DFT results

Zr₃Co₃Al (Cmcm, orthorhombic) / r2SCAN with the coupling to phonons / electronic heat capacity coefficient γel (r2SCAN functional): 15.63 mJ/(mol K²)
ScWMo₄ (C2/m, monoclinic) / r2SCAN / mean density of states in a window of roughly ±0.2 eV centred on EF: 0.633 states/eV per atom
BaLa₂Sc₂O₇ (P4₂/mnm, tetragonal), v_O, on the 8j site with fractional coordinates 0.3, 0.3, 0.29 / HSE06 (remark: further charges may be stable) / transition level ε(+/2+) measured from the VBM: 3.22 eV / transition level ε(+/2+) measured down from the CBM: 2.11 eV / transition level ε(0/+) measured from the VBM: 4.11 eV / transition level ε(0/+) measured down from the CBM: 1.22 eV
La₂Ir₄CuGe₃ (P4̄m2, tetragonal) / r2SCAN / bulk modulus: 161 GPa
Mg₄VO₅ (R3̄m, rhombohedral), temperature: 300 / r2SCAN+U / four-phonon contribution to the total scattering rate of heat-carrying phonons at room temperature (BTE, r2SCAN+U): 10.1 % / thermal-conductivity-weighted median phonon mean free path Λ50 at room temperature (Boltzmann transport, r2SCAN with Hubbard U): 22.8 nm / relative increase in r²SCAN+U κph at room temperature with isotope scattering switched off: 9.7 %
CsTl(SO₄)₂ (P3̄, trigonal) / r2SCAN / principal EFG component Vzz at the Cs site: 6.36 ×10²¹ V/m² / EFG asymmetry (Cs): 0.00 / Cs NQCC (absolute value): 0.528 MHz / highest Cs NQR frequency: 0.113 MHz / principal EFG component Vzz at the Tl site: -4.81 ×10²¹ V/m² / EFG asymmetry (Tl): 0.00
BaMg₂Sn₂O₇ (I4/mmm, tetragonal) / r2SCAN (remark: without LO-TO splitting) / ω_max(Γ): 743 cm⁻¹
Pb₄Cd₂Se₅Te (P3̄m1, trigonal) / PBEsol / formation energy from the elements: -0.48 eV atom⁻¹
MgSnAsP (Cc, monoclinic), positive charge carriers (holes) / HSE06+SOC / max. power factor/τ (Seebeck magnitude ≥ 100 μV/K, T = 300 K): 8.4 ×10¹⁰ W/(m K² s)
RbSrBiBr₆ (P3̄1c, trigonal) / r2SCAN+rVV10 / average Rb Bader charge: 0.86 e / average Sr Bader charge: 1.59 e / average Bi Bader charge: 1.55 e / average Br Bader charge: -0.67 e
Li₄Al₃Ge₃O₁₂Br sodalite / r2SCAN / E_hull: 2 meV per atom / cohesive energy per atom: 5.23 eV atom⁻¹ / crystal density: 3.08 g/cc
Hf₂Ge (I4/mcm, tetragonal), Ca_Hf, substituted fraction x = 1/16 / r2SCAN / a-axis lattice constant: 6.631 Å / length of lattice vector c: 5.308 Å / average of the 15 shortest interatomic distances from the doping site: 3.256 Å / relative change in mean atomic volume: 1.873 %
CdBeSe2 (Pna21), Se on Cd's site, in the growth that favours it most / r2SCAN with HSE06 band edges / formation energy E_f of the defect with charge +2 for a Fermi level at the top of the valence band: 0.73 eV / formation energy E_f of the defect with charge +1 for a Fermi level at the top of the valence band: 0.88 eV / formation energy E_f of the defect with charge 0 for a Fermi level at the top of the valence band: 1.49 eV / formation energy E_f of the defect with charge -1 for a Fermi level at the top of the valence band: 3.28 eV / formation energy E_f of the defect with charge -2 for a Fermi level at the top of the valence band: 5.12 eV
La₃Ag₄Sn₄ (Immm, orthorhombic), 119Sn Mössbauer effect / r2SCAN / average Mössbauer isomer shift (IS) referenced to CaSnO₃ or SnO₂: 1.81 mm/s
La₄In₃Ge (Pmm2, orthorhombic) / r2SCAN / bare plasma frequency ωpl: 1.90 eV / r.m.s. Fermi speed: 3.01 ×10⁵ m/s / interconnect figure of merit ρλ: 44.5 ×10⁻¹⁶ Ω m² / minimum plasma energy ħω_p: 0.49 eV / highest plasma frequency ωp in any direction: 2.89 eV / figure of merit ρλ along the optimal transport axis: 19.4 ×10⁻¹⁶ Ω m²
YScAgAu (F4̄3m, cubic) / r2SCAN / bulk modulus: 92 GPa
Mn4Co3Pt (Pmmm) / r2SCAN / electronic DOS at the Fermi energy: 0.73 per eV per atom
Yb(CH₃ON)₂(HCO₂)₃ (C2, monoclinic) / r2SCAN / onset of opposite-spin states below the top of the valence band: 0.08 eV / opposite-spin conduction band edge above the CBM: 4.13 eV
Ge₇Si₉ (Pm, monoclinic) / r2SCAN shifted to the HSE06 gap / index of refraction for b-polarized light (589 nm): 4.09 / n(589 nm) nearly ⊥ bc: 4.10 / RI at 589 nm (5° from the c axis): 4.12
La3AuIn2 (P4/mmm) / r2SCAN / 5d orbital population per La atom (occupied states): 2.2 / occupied La 5d band center relative to the Fermi level: -1.92 eV / 4f orbital population per La atom (occupied states): 0.1 / occupied La 4f band center relative to the Fermi level: -1.35 eV / 5d orbital population per Au atom (occupied states): 9.6 / occupied Au 5d band center relative to the Fermi level: -4.84 eV
VRh3In2 (P4/mmm) / r2SCAN+SOC / magnetic anisotropy energy density: 0.088 MJ/m³ / magnetocrystalline anisotropy energy: 0.051 meV per magnetic atom
Cs₄CeNp₃Se₈ (R3̄m, rhombohedral) / r2SCAN+rVV10 / total magnetic moment per atom: 0.00 μB/atom
MgInPuCl₆ (P3̄1c, trigonal) / r2SCAN+rVV10 / shortest Mg–Cl bond length: 2.51 Å / shortest Pu–Cl bond length: 2.73 Å / shortest In–Cl bond length: 3.13 Å
SrAg7F12 (Cm) / r2SCAN / average Ag Bader charge: 0.98 e / average Sr Bader charge: 1.75 e / average F Bader charge: -0.72 e